Calculated properties

* scandium rhodium gallium silicide Sc$_3$RhGa$_3$Si$_2$ [P-62m]: PBEsol+DMFT γ$_{el}$ 6.570 mJ/(mol K²)
* LaAg$_2$ intermetallic [P6/mmm]: r2SCAN E_above_hull 7 meV/atom, cohesive energy of the solid 3.52 eV/atom, D(E$_F$) 0.77 per eV per atom, Sommerfeld constant without mass enhancement 5.49 mJ/(mol K²), calculated density 7.93 g/cm^3
* orthorhombic LaRhO$_3$: r2SCAN entropy of lattice vibrations at 50 K 7.5 J/(mol K), entropy of lattice vibrations at 100 K 28.0 J/(mol K), entropy of lattice vibrations at 200 K 71.5 J/(mol K), entropy of lattice vibrations at 298 K 108.0 J/(mol K), entropy of lattice vibrations at 600 K 185.0 J/(mol K), entropy of lattice vibrations at 1000 K 246.0 J/(mol K)
* Ni$_{16}$Si$_7$PoO$_{32}$ [P-43m]: harmonic phonons (r2SCAN+U, with PBEsol+U's Born charges) first phononic bandgap edge ratio f$_{upper}$/f$_{lower}$ from r2SCAN+U (1 when there is no gap) 1.15, vibrational zero-point energy at the r2SCAN+U level 78.2 meV/atom, S$_{vib}$ (298 K, r2SCAN+U) 874 J/(mol K), C$_V$ at 298 K (harmonic, r²SCAN+U) 991 J/(mol K)
* calcium cobalt carbide Ca$_3$CoC$_4$ [C2/m], -1% (100) biaxial strain: PBEsol+DMFT γ$_{el}$ 18.656 mJ/(mol K²)
* strontium yttrium gold silicide SrYAuSi$_3$ [Fmmm]: r2SCAN E_above_hull 50 meV/atom, cohesive energy of the solid 4.61 eV/atom, D(E$_F$) 0.37 per eV per atom, Sommerfeld constant without mass enhancement 5.22 mJ/(mol K²), calculated density 5.87 g/cm^3, SOC-corrected formation energy -0.735 eV/atom
* La$_2$Ni$_2$Pd$_5$In intermetallic [P4/mbm]: r2SCAN E_above_hull 23 meV/atom, cohesive energy of the solid 4.66 eV/atom, D(E$_F$) 0.40 per eV per atom, Sommerfeld constant without mass enhancement 9.5 mJ/(mol K²), calculated density 9.73 g/cm^3
* half-Heusler TaPtGa: r2SCAN entropy of lattice vibrations at 50 K 8.4 J/(mol K), entropy of lattice vibrations at 100 K 32.4 J/(mol K), entropy of lattice vibrations at 200 K 73.5 J/(mol K), entropy of lattice vibrations at 298 K 101.1 J/(mol K), entropy of lattice vibrations at 600 K 151.8 J/(mol K), entropy of lattice vibrations at 1000 K 189.9 J/(mol K)
* Tb2Mn12P7 [P-6]: r2SCAN E_above_hull 0.0 meV/atom, D(E$_F$) 0.53 per eV per atom, Sommerfeld constant without mass enhancement 26.0 mJ/(mol K²), calculated density 6.67 g/cm^3, net magnetisation without the 4f contribution 0.00 μB per formula unit
* CuAl alloyed with Pt at 2 of 10 Cu positions and Bi at 1 of 10 Al positions: r2SCAN (remark: it fails the test of stability) volume change vs. the unreacted elements -1.96 %, enthalpy of formation from the elements -0.330 eV/atom, energy relative to the lowest-energy decomposition products 0.11 eV/atom
* Mg$_2$CuGa$_3$ intermetallic [Pmm2]: r2SCAN E_above_hull 56 meV/atom, cohesive energy of the solid 2.77 eV/atom, D(E$_F$) 0.29 per eV per atom, Sommerfeld constant without mass enhancement 4.14 mJ/(mol K²), calculated density 5.19 g/cm^3
* lithium manganese vanadium fluoride LiMnVF$_6$ [P321]: r2SCAN+U entropy of lattice vibrations at 50 K 9.9 J/(mol K), entropy of lattice vibrations at 100 K 45.9 J/(mol K), entropy of lattice vibrations at 200 K 129.6 J/(mol K), entropy of lattice vibrations at 298 K 198.9 J/(mol K), entropy of lattice vibrations at 600 K 341.1 J/(mol K), entropy of lattice vibrations at 1000 K 451.8 J/(mol K)
* Ba₂CuTeO₆ [I4/mmm, tetragonal]: r2SCAN heat capacity at 50 K and constant volume 44 J/(mol K), heat capacity at 100 K and constant volume 105 J/(mol K), heat capacity at 200 K and constant volume 173 J/(mol K), heat capacity at 298 K and constant volume 205 J/(mol K), heat capacity at 600 K and constant volume 236 J/(mol K), heat capacity at 1000 K and constant volume 244 J/(mol K)
* AgAu$_4$Zn$_{10}$ intermetallic [R-3m]: r2SCAN E_above_hull 77 meV/atom, cohesive energy of the solid 2.19 eV/atom, D(E$_F$) 0.30 per eV per atom, Sommerfeld constant without mass enhancement 10.6 mJ/(mol K²), calculated density 9.53 g/cm^3, SOC-corrected formation energy -0.113 eV/atom
* BaCdAs2O7 [P-1]: r2SCAN heat capacity at 50 K and constant volume 52 J/(mol K), heat capacity at 100 K and constant volume 108 J/(mol K), heat capacity at 200 K and constant volume 172 J/(mol K), heat capacity at 298 K and constant volume 208 J/(mol K), heat capacity at 600 K and constant volume 251 J/(mol K), heat capacity at 1000 K and constant volume 265 J/(mol K)
* spinel Sn$_3$N$_4$ [Fd-3m]: r2SCAN heat capacity at 50 K and constant volume 18.2 J/(mol K), heat capacity at 100 K and constant volume 49.7 J/(mol K), heat capacity at 200 K and constant volume 98.7 J/(mol K), heat capacity at 298 K and constant volume 128.1 J/(mol K), heat capacity at 600 K and constant volume 160.3 J/(mol K), heat capacity at 1000 K and constant volume 169.4 J/(mol K)